Computed values

r2SCAN run on BaIrZn3 in Imma, No. 74 finished: states at the Fermi level = 0.37 per eV per atom
SG4 run on ScAgZn6 in Cmmm, Cmmm order (remark: doubtful: it includes the strain energy of another functional's geometry) finished: formation energy = -0.12 eV per atom
r2SCAN run on BaRhIn in Pnma, No. 62 finished: width of hyperbolic range = 0.00 eV, mean interband ε2 from 800 to 2500 nm = 29
r2SCAN+rVV10 run on Cs2RbInCl4 in P2/m, No. 10 finished: mean electron effective mass = 0.72 electron masses
r2SCAN+rVV10 run on Tl3LaSm2Te6 in C2/m, No. 12 (remark: 4f levels left out) finished: energy above hull = 1 meV/atom, density = 7.03 g/cm³, formation energy with spin-orbit coupling = -1.237 eV/atom
r2SCAN+rVV10 run on Ba2Pt in R-3m, No. 166 finished: nearest neighbours (Ba–Pt) = 3.12 Å
r2SCAN with HSE06 band edges run on Cs(NH3)NH2 in Pnma, No. 62, Li(i), chemical potentials set by the host's decomposition products finished: formation energy with Fermi level in mid gap = 0.36 eV
r2SCAN run on Ba2Sr3Ga5Sn in P-6m2 finished: absorption of a small sphere in water (400 to 700 nm) = 17 μm²/μm³, absorption of a small sphere in water (700 to 1350 nm) = 4.5 μm²/μm³
a dielectric-dependent hybrid with spin–orbit coupling run on β-Al1.25In0.5Ga0.25O3/β-(AlxGa1−x)2O3 (x = 0.125) heterojunction (substrate: β-Ga2O3(−201)) finished: electron barrier from the first layer into the second = -0.459 eV, calculated first layer's gap = 5.586 eV, calculated second layer's gap = 5.247 eV
r2SCAN+rVV10 run on rhombohedral Al2O3(0001)/Sb2Se3(100) junction finished: work of separation = 0.39 J/m², shortest distance across = 2.56 Å, interface dipole = 0.65 eV
r2SCAN with spin–orbit coupling run on La3AuS6 in P-1, No. 2 finished: valence spin splitting = 0.00 meV, valence spin splitting coefficient α = 0.00 eV Å, conduction spin splitting = 0.00 meV, conduction spin splitting coefficient α = 0.00 eV Å
r2SCAN run on β-zirconium molybdate finished: elastic constant (C46) = 23.2 GPa